DFT results

crystal, symmetry, system, theory, result
NbVCu2Ge4, P4mm, -, DFT-r2SCAN, ρ × λ (worst axis) 80.8 ×10⁻¹⁶ Ω m²
wurtzite BeO, P63mc, B on Be's site next to B on Be's site, DFT-r2SCAN, minimum energy found with respect to the nearest pair for charge +2 and defect–defect distance 3.8 Å -0.28 eV